Simulation summary

MoV₂ (Fd3̄m, no. 227) was studied in DFT (r2SCAN), where its electron-phonon resistivity at 300 K equals 19 μΩ-cm.

Within DFT (r2SCAN), Ho₂Ni₂AlB₆ (Cmmm, no. 65) is found to have an electron-phonon resistivity at 300 K of 22 μΩ-cm.